Computed values

According to r2SCAN+U and HSE06, Ti2VO3(PO4) (P1) has a strongest infrared line of 627 cm-1, a strongest infrared line's intensity of 1523 km/mol, a total infrared intensity of 12105 km/mol and a highest polar longitudinal frequency of 1178 cm-1.

At the r2SCAN+rVV10 and r2SCAN level, Ba2OBr2 (Ibam, no. 72) shows a strongest infrared line of 297 cm-1, a strongest infrared line's intensity of 675 km/mol, a total infrared intensity of 1705 km/mol and a highest polar longitudinal frequency of 410 cm-1.

At the DFT-r2SCAN level, ZnTiO3 (Cmc21, no. 36) shows a strongest infrared line of 212 cm-1, a strongest infrared line's intensity of 1737 km/mol, a total infrared intensity of 6692 km/mol and a highest polar longitudinal frequency of 812 cm-1.

At the DFT-r2SCAN level, SrSbAsO6 (P312, no. 149) shows a strongest infrared line of 523 cm-1, a strongest infrared line's intensity of 2235 km/mol, a total infrared intensity of 5552 km/mol and a highest polar longitudinal frequency of 728 cm-1.

According to r2SCAN+rVV10 and r2SCAN, W3MoSe2S6 (P3m1) has a strongest infrared line of 379 cm-1, a strongest infrared line's intensity of 35.3 km/mol, a total infrared intensity of 95.6 km/mol and a highest polar longitudinal frequency of 468 cm-1.

According to DFT-r2SCAN, Cd2SnSiP4 (I-4) has a strongest infrared line of 456 cm-1, a strongest infrared line's intensity of 1088 km/mol, a total infrared intensity of 3008 km/mol and a highest polar longitudinal frequency of 473 cm-1.

According to DFT-r2SCAN, Ag2MgInF7 (Imma, no. 74) has a strongest infrared line of 486 cm-1, a strongest infrared line's intensity of 294 km/mol, a total infrared intensity of 2331 km/mol and a highest polar longitudinal frequency of 588 cm-1.

According to DFT-r2SCAN, Cd2OS (Cm, no. 8) has a strongest infrared line of 354 cm-1, a strongest infrared line's intensity of 350 km/mol, a total infrared intensity of 1870 km/mol and a highest polar longitudinal frequency of 468 cm-1.

According to DFT-r2SCAN, Sn2GeSi (I-42d) has a strongest infrared line of 343 cm-1, a strongest infrared line's intensity of 90.0 km/mol, a total infrared intensity of 204 km/mol and a highest polar longitudinal frequency of 344 cm-1.

At the r2SCAN+U and HSE06 level, double perovskite La2CoFeO6 (R-3, no. 148) shows a strongest infrared line of 404 cm-1, a strongest infrared line's intensity of 2238 km/mol, a total infrared intensity of 10237 km/mol and a highest polar longitudinal frequency of 689 cm-1.

According to DFT-r2SCAN, β-CdC2O4 has a strongest infrared line of 1608 cm-1, a strongest infrared line's intensity of 2507 km/mol, a total infrared intensity of 3851 km/mol and a highest polar longitudinal frequency of 1741 cm-1.

According to DFT-r2SCAN, CaLaO(BO3) (Pnma) has a strongest infrared line of 1189 cm-1, a strongest infrared line's intensity of 1100 km/mol, a total infrared intensity of 5627 km/mol and a highest polar longitudinal frequency of 1323 cm-1.

According to r2SCAN+U and HSE06, ZnFeSn2O6 (P1, no. 1) has a strongest infrared line of 466 cm-1, a strongest infrared line's intensity of 952 km/mol, a total infrared intensity of 6590 km/mol and a highest polar longitudinal frequency of 671 cm-1.

According to r2SCAN+rVV10 and r2SCAN, NH4Al(BH4)4 (Fddd, no. 70) has a strongest infrared line of 3321 cm-1, a strongest infrared line's intensity of 1511 km/mol, a total infrared intensity of 10559 km/mol and a highest polar longitudinal frequency of 3344 cm-1.

According to DFT-r2SCAN, CaLu2O4 (Fd-3m, no. 227) has a strongest infrared line of 279 cm-1, a strongest infrared line's intensity of 3307 km/mol, a total infrared intensity of 4996 km/mol and a highest polar longitudinal frequency of 578 cm-1.

At the r2SCAN and HSE06 level, Ba2InRuO6 (Fm-3m) shows a strongest infrared line of 558 cm-1, a strongest infrared line's intensity of 6510 km/mol, a total infrared intensity of 11970 km/mol and a highest polar longitudinal frequency of 721 cm-1.

According to r2SCAN+U and HSE06, Mg14FeVO16 (Pmmm, no. 47) has a strongest infrared line of 379 cm-1, a strongest infrared line's intensity of 5391 km/mol, a total infrared intensity of 19164 km/mol and a highest polar longitudinal frequency of 710 cm-1.

According to DFT-r2SCAN, Ag2AlBO4 (I-4, no. 82) has a strongest infrared line of 876 cm-1, a strongest infrared line's intensity of 2828 km/mol, a total infrared intensity of 6142 km/mol and a highest polar longitudinal frequency of 997 cm-1.

At the r2SCAN+rVV10 and r2SCAN level, Cd3BeTe4 (I-42m, no. 121) shows a strongest infrared line of 404 cm-1, a strongest infrared line's intensity of 687 km/mol, a total infrared intensity of 1619 km/mol and a highest polar longitudinal frequency of 429 cm-1.

According to r2SCAN and HSE06, AgRuF6 (R-3, no. 148) has a strongest infrared line of 606 cm-1, a strongest infrared line's intensity of 1442 km/mol, a total infrared intensity of 2443 km/mol and a highest polar longitudinal frequency of 696 cm-1.

According to r2SCAN+rVV10 and r2SCAN, CuAl5Te8 (C2) has a strongest infrared line of 258 cm-1, a strongest infrared line's intensity of 844 km/mol, a total infrared intensity of 3786 km/mol and a highest polar longitudinal frequency of 362 cm-1.

According to DFT-r2SCAN, perovskite KZnF3 (Pm-3m, no. 221) has a strongest infrared line of 190 cm-1, a strongest infrared line's intensity of 486 km/mol, a total infrared intensity of 1029 km/mol and a highest polar longitudinal frequency of 497 cm-1.

At the r2SCAN+U+rVV10 and HSE06 level, NH4VO(PO4)·H2O (P21, no. 4) shows a strongest infrared line of 3326 cm-1, a strongest infrared line's intensity of 2428 km/mol, a total infrared intensity of 15363 km/mol and a highest polar longitudinal frequency of 3549 cm-1.

According to r2SCAN+U and HSE06, MnSc2TeO8 (Cmmm, no. 65) has a strongest infrared line of 509 cm-1, a strongest infrared line's intensity of 3379 km/mol, a total infrared intensity of 14250 km/mol and a highest polar longitudinal frequency of 871 cm-1.

According to r2SCAN+U+rVV10 and HSE06, TiOCl (Pmmn, no. 59) has a strongest infrared line of 426 cm-1, a strongest infrared line's intensity of 1690 km/mol, a total infrared intensity of 2515 km/mol and a highest polar longitudinal frequency of 781 cm-1.

According to DFT-r2SCAN, YTiTaO6 (P21/c, no. 14) has a strongest infrared line of 529 cm-1, a strongest infrared line's intensity of 1107 km/mol, a total infrared intensity of 11634 km/mol and a highest polar longitudinal frequency of 860 cm-1.

At the DFT-r2SCAN level, MgZnO2 (I-42d, no. 122) shows a strongest infrared line of 441 cm-1, a strongest infrared line's intensity of 671 km/mol, a total infrared intensity of 1982 km/mol and a highest polar longitudinal frequency of 661 cm-1.

According to DFT-r2SCAN, double perovskite Sr2AlNbO6 has a strongest infrared line of 306 cm-1, a strongest infrared line's intensity of 6349 km/mol, a total infrared intensity of 11637 km/mol and a highest polar longitudinal frequency of 782 cm-1.

According to r2SCAN and HSE06, K2CuF4 (Cmce, no. 64) has a strongest infrared line of 416 cm-1, a strongest infrared line's intensity of 272 km/mol, a total infrared intensity of 1179 km/mol and a highest polar longitudinal frequency of 526 cm-1.

At the r2SCAN+rVV10 and r2SCAN level, Sn2SeS (P21/m, no. 11) shows a strongest infrared line of 127 cm-1, a strongest infrared line's intensity of 457 km/mol, a total infrared intensity of 2271 km/mol and a highest polar longitudinal frequency of 270 cm-1.

At the DFT-r2SCAN level, Ag3SI (R3, no. 146) shows a strongest infrared line of 249 cm-1, a strongest infrared line's intensity of 218 km/mol, a total infrared intensity of 516 km/mol and a highest polar longitudinal frequency of 262 cm-1.

At the r2SCAN and HSE06 level, LaAg2O4 (C2/c, no. 15) shows a strongest infrared line of 530 cm-1, a strongest infrared line's intensity of 921 km/mol, a total infrared intensity of 4282 km/mol and a highest polar longitudinal frequency of 608 cm-1.